DFT results

- LaCuSb<sub>2</sub> [P4/nmm, no. 129]: r²SCAN+rVV10 total magnetic moment per formula unit 0.00 μB
- Cs<sub>5</sub>TaS<sub>4</sub>Cl<sub>2</sub> [Pmmn, no. 59]: HSE net moment per formula unit 0.00 μB
- Na3Co5F16 [P-1]: r²SCAN+U magnetic moment per formula unit 12.0 μB
- ThCoSb [P63mc]: r²SCAN (remark: the magnetic order is undecided) total spin moment 0.00 μB/formula unit
- HgIn2(P2S6)2 [P2]: r²SCAN+rVV10 total spin moment 0.00 μB/formula unit
- Y<sub>4</sub>Sc<sub>3</sub> [R-3, no. 148]: r²SCAN total magnetic moment 1.94 μB per formula unit
- Pd5As3 [Pm]: r²SCAN+rVV10 total spin moment 0.00 μB per formula unit
- Nb3Pd7Te2 [Immm]: r²SCAN total spin moment per formula unit 0.00 μB
- In4Os3TcO14 [R-3m]: r²SCAN net moment 1.00 μB/formula unit
- FeAs<sub>2</sub>O<sub>4</sub> [P4<sub>2</sub>/mbc, no. 135]: r²SCAN+U magnetic moment 0.00 μB/formula unit
- MgTiF<sub>6</sub> (magnesium fluorotitanate) [R-3, no. 148]: r²SCAN magnetic moment per formula unit 0.00 μB
- In7GaSe20 [Cm]: r²SCAN+rVV10 net moment 0.00 μB/formula unit